First-principles data

At the r2SCAN+rVV10 level, CsPd2As2 (C2/m) shows a total spin moment per formula unit of 0.00 μB.
At the HSE06 hybrid DFT level, MgScCo2Ni2 (Imm2) (remark: another spin order may be lower) shows a total spin moment of 4.07 μB per formula unit.
At the r2SCAN+rVV10 level, tetragonal AgZn2AlTe4 (P-42m) shows a net magnetic moment of 0.00 μB per formula unit.
At the r2SCAN meta-GGA level, rhombohedral Pt3In2Se2 (R-3m) shows a magnetic moment per formula unit of 0.00 μB.
At the DFT (PBEsol) level, Fe3Ru5Co2Ni4 (Amm2) (remark: doubtful; another spin order may be lower) shows a total spin moment per formula unit of 4.96 μB.
According to r2SCAN meta-GGA, monoclinic La3Co4Al2 (C2/m) has a magnetic moment of 5.41 μB per formula unit.
According to PBEsol+U+SOC, EuFeCoP2 (I-4m2) (remark: another spin order may be lower) has a magnetic moment per formula unit of 7.04 μB.
According to DFT (PBE), cubic Mg3Sn13 (Im-3m) has a magnetic moment of 0.00 μB/formula unit.
At the DFT (PBEsol) level, cubic Ag3CdNiSe4 (P-43m) (remark: another spin order may be lower) shows a magnetic moment of 0.96 μB per formula unit.
According to r2SCAN+D4, monoclinic V6O13 (C2/m) has a total spin moment per formula unit of 4.00 μB.
At the r2SCAN+rVV10 level, triclinic MoSi6PSe8S8 (P1) (remark: the magnetic order is undecided) shows a net moment per formula unit of 1.00 μB.
At the r2SCAN meta-GGA level, monoclinic KC2HO2N10·H2O (P21/c) shows a net magnetic moment of 0.00 μB/formula unit.
According to WC, tetragonal Fe2Pt2Ni3 (I4/mmm) (remark: another spin order may be lower) has a net magnetic moment of 8.00 μB/formula unit.
At the r2SCAN meta-GGA level, B2 FeRh (Pm-3m) shows a total spin moment of 4.41 μB/formula unit.
At the r2SCAN meta-GGA level, cubic CrAsTe (P213) shows a total spin moment per formula unit of 3.0 μB.
At the r2SCAN meta-GGA level, tetragonal BaSm2CuO5 (P4/mbm) (remark: 4f moments left out) shows a net magnetic moment of 0.00 μB per formula unit.
According to r2SCAN meta-GGA, hexagonal Li3Mg2SbTe2 (P63mc) has a net moment of 0.00 μB/formula unit.
At the r2SCAN meta-GGA level, BiInS2 (P21/m) shows a magnetic moment of 0.00 μB/formula unit.
At the DFT (PBE) level, monoclinic Hf3MoSi4 (Pm) (remark: another spin order may be lower) shows a net magnetic moment of 0.55 μB per formula unit.
According to r2SCAN meta-GGA, monoclinic YMn2Co (P2/c) has a net moment per formula unit of 0.00 μB.
According to r2SCAN+U+rVV10, monoclinic KAgMnBr4 (P21/m) has a total spin moment per formula unit of 0.00 μB.
At the r2SCAN meta-GGA level, Y2Co2H9 (C2/m) shows a magnetic moment of 0.00 μB/formula unit.
According to rVV10, rhombohedral Sr8Ir4CoCu3 (R3m) (remark: another spin order may be lower) has a total spin moment per formula unit of 1.96 μB.
At the DFT (PBEsol) level, tetragonal Fe4Sn3 (I4/mmm) (remark: another spin order may be lower) shows a total spin moment per formula unit of 9.06 μB.
At the PBE+U level, monoclinic K2CoSe2O6 (C2/m) shows a magnetic moment of 0.00 μB per formula unit.
According to r2SCAN meta-GGA, Sc5SnS4 (C2/m) has a net moment of 0.00 μB/formula unit.
According to PBEsol+U, tetragonal RbKMnF4 (I4mm) (remark: other calculations of this phase find no net moment) has a total magnetic moment of 5.00 μB/formula unit.
At the AM05 level, tetragonal Rh6CuNiAl4 (I4/mmm) (remark: another spin order may be lower) shows a total spin moment of 1.69 μB per formula unit.
According to r2SCAN+U+rVV10, triclinic CoSb2F12 (P-1) has a total spin moment of 0.00 μB per formula unit.
At the r2SCAN+rVV10 level, monoclinic FeIn2Te4 (Cm) (remark: the magnetic order is undecided) shows a total spin moment of 1.3 μB per formula unit.
According to r2SCAN meta-GGA, orthorhombic Fe2Pd3Pt3 (Fmm2) (remark: another spin order may be lower) has a magnetic moment per formula unit of 8.44 μB.
At the LAK level, monoclinic SrCa5P4 (P2/m) shows a total spin moment of 0.00 μB per formula unit.